Calculated properties

Compound, Symmetry, System, Method, Remark, Result
Mo₃Rh, Pm-3n, -, WC, -, DOS within ~0.2 eV of EF 1.345 states/eV per atom
FePt₄, C2, -, DFT (r2SCAN), -, mean atomic volume 15 A^3/atom
"TiSi(111)/Si(001), Cu interstitial at the interface", -, 0.56×10¹⁴ cm⁻², DFT (r2SCAN), another sort of site lies lower; a nearly equal site gives another shift; an idealized interface; this method failed its lab check, solute segregation energy ΔE_seg referenced to a bulk-like site in Si -1.62 eV; interfacial segregation energy relative to bulk TiSi -2.05 eV; Schottky barrier height change for electrons relative to the clean interface -0.06 eV
YSbSe3, R3m, -, Boltzmann equation in r2SCAN+rVV10, -, "Wigner coherence term as a fraction of the total lattice thermal conductivity at room temperature (r2SCAN, Boltzmann transport) 4.93 %; r2SCAN BTE mode-averaged phonon linewidth normalized by frequency at room temperature 2.72 %"
ordered GaAs₀.₅P₀.₅, Cm, -, DFT (PBEsol), -, bulk elastic modulus 77 GPa
HfMnPt₆, P4/mmm, -, DFT (r2SCAN), -, magnetization M 0.6 μB per atom
In2Ga2BSb5, I-4m2, -, DFT (PBEsol), -, DOS within ~0.2 eV of EF 0.097 states/eV per atom; VRH shear modulus G 25.57 GPa; VRH Young's modulus 66.09 GPa; elastic stiffness constant C11 83.47 GPa; elastic stiffness constant C12 33.94 GPa; elastic stiffness constant C13 40.00 GPa
Er(OH)2Cl, P21/m, -, r2SCAN+rVV10, -, "mh* (7° from a) 0.72 mₑ; hole effective mass at 7° from the normal to the ab plane 3.5 mₑ; b-axis hole mass mh,b 3.9 mₑ"
AgIBr4, C2/c, -, r2SCAN+rVV10, -, E_form -0.2 eV per atom
Sr₂PdAlO₆, R-3m, -, DFT (r2SCAN), -, number of electrons in occupied 4d states per Pd atom 7.7; mean energy of the filled palladium 4d states measured from the Fermi level -4.61 eV; number of electrons in occupied 3p states per Al atom 0.6; mean energy of the filled aluminum 3p states measured from the Fermi level -4.08 eV; number of electrons in occupied 2p states per O atom 5.1; mean energy of the filled oxygen 2p states measured from the Fermi level -2.50 eV
Sm₃OSF₅, Pm, -, hybrid DFT (HSE06), 4f levels left out, calculated bandgap 4.7 eV
La₃SnTe₂, C2/c, -, r2SCAN+rVV10, -, nearest-neighbour La–Sn distance 3.21 angstrom; nearest-neighbour La–Te distance 3.25 angstrom
Na2GaMoF8, Cmmm, -, hybrid DFT (HSE06), -, calculated minimum direct energy gap 4.29 eV
Ge/Zn0.625Mg0.375S0.25Se0.75 on Ge(110), -, -, HSE06 + spin-orbit coupling, -, band offset VBM(Ge) − VBM(Zn₀.₆₂₅Mg₀.₃₇₅S₀.₂₅Se₀.₇₅) 2.027 eV; calculated band gap Eg of Ge 0.716 eV; calculated band gap Eg of Zn₀.₆₂₅Mg₀.₃₇₅S₀.₂₅Se₀.₇₅ 2.851 eV
BaSn₂S₅, Pccn, -, r2SCAN+rVV10, -, occupied S 3p band center relative to the valence band maximum -1.82 eV
LaPdNiSb₂, P4/nmm, "(100) surface, 9.1-Å-thick slab", hybrid DFT (HSE06), -, DOS within ~0.2 eV of EF 0.405 states/eV per atom
Cu₄AgAu, F-43m, -, DFT (r2SCAN), -, interband ε2 at 3 eV 8.5; interband ε2 at 5 eV 3.2
HfNi4Ag, F-43m, -, DFT (r2SCAN), -, "lightness (L*) 82; a* coordinate in CIELAB color space 3; CIELAB b* (+ yellow, − blue) 12; metric chroma C*ab 12"
Ti₂Ru₃Sb₂, R3m, -, GW (G₀W₀@r2SCAN), -, calculated bandgap 0.7 eV
Y4AsSe3, I4/mmm, -, DFT (r2SCAN), -, spectral reflectance R(λ) at 450 nm 14 %; spectral reflectance R(λ) at 550 nm 9 %; spectral reflectance R(λ) at 633 nm 54 %; spectral reflectance R(λ) at 650 nm 62 %
La₉In₃N₂, P-3m1, -, DFT (r2SCAN), -, "plasma frequency 2.50 eV; RMS Fermi velocity 3.36 ×10⁵ m/s; product of electrical resistivity ρ and carrier mean free path λ 27.9 ×10⁻¹⁶ Ω m²; plasma frequency along the direction where it is lowest 2.37 eV; ωp,max 2.75 eV; ρ0λ along the best axis 23.4 ×10⁻¹⁶ Ω m²"
HfZr₂N₃, P-3m1, -, PBEsol + spin-orbit coupling, -, superconducting critical temperature Tc at μ* = 0.10 10 K; superconducting critical temperature Tc at μ* = 0.16 5.2 K
minrecordite (CaZn(CO₃)₂), -, "Nd at the Ca position (Nd_{Ca}), in the growth environment that most promotes this defect", r2SCAN with HSE06 band edges, -, formation energy at the VBM for charge state +1 -2.25 eV; formation energy at the VBM for charge state 0 2.94 eV; formation energy at the VBM for charge state -1 7.87 eV
SrPt₃Zn₂, P6/mmm, -, DFT (r2SCAN), -, C_abs/V of a small sphere in water (400–700 nm) 18 μm²/μm³; C_abs/V of a small sphere in water (700–1350 nm) 5.2 μm²/μm³
Pb₃Nb₂O₈, R-3m, -, DFT (r2SCAN), -, conduction-band effective mass 1.69 mₑ
La₂O₂(O₂), C2/m, -, DFT (r2SCAN), -, upper limit of the phonon spectrum 907 cm-1; first moment of the normalized phonon density of states 283 cm-1; Debye characteristic temperature from the first moment of the phonon spectrum 542 K; widest gap in the phonon density of states 370 cm-1; energy of zero-point lattice vibrations 52.5 meV atom⁻¹; specific heat capacity at constant volume cV (T = 298 K) 0.368 J/(g K)
ordered In₀.₂₅Ga₀.₇₅P₀.₂₅Sb₀.₇₅, P3m1, -, GAM, without LO-TO splitting, highest Γ-point phonon frequency 316 cm-1
InSnF₅, C2/c, -, HSEsol, -, magnetization M 0.0 μB per atom
Eu₂Pt₂In, C2/c, -, DFT (r2SCAN), "metallic, and in good metals electrons carry most of the heat", Pugh's ductility index (B/G) 2.61; P-wave velocity VP 3.20 km/s; vt 1.61 km/s; average acoustic velocity 1.81 km/s; characteristic Debye temperature Θ 187 K; minimum lattice thermal conductivity 0.43 W m⁻¹ K⁻¹
YMn₆Ga₂Sn₄, P6/mmm, -, DFT (r2SCAN), -, Fermi-level DOS projected onto Y 4d orbitals (per eV per Y atom) 0.55; Fermi-level DOS projected onto Mn 3d orbitals (per eV per Mn atom) 0.44; Fermi-level DOS projected onto Ga 4s orbitals (per eV per Ga atom) 0.034; Fermi-level DOS projected onto Ga 4p orbitals (per eV per Ga atom) 0.24; Fermi-level DOS projected onto Sn 5s orbitals (per eV per Sn atom) 0.043; Fermi-level DOS projected onto Sn 5p orbitals (per eV per Sn atom) 0.26
K₄TeO₅, P-1, -, DFT (r2SCAN), -, magnetization M 0.0 μB per atom
Ag₂AlAsSe₄, I-4, -, r2SCAN+rVV10, -, electron density-of-states effective mass 1.2 mₑ; 300 K effective density of conduction-band states NC 3.3e+19 cm^-3; energy distance from the lowest conduction band to the next 0.44 eV; hole eff. mass 0.67 mₑ; hole density-of-states effective mass 1.6 mₑ; VB effective density of states at room temperature 5.3e+19 cm^-3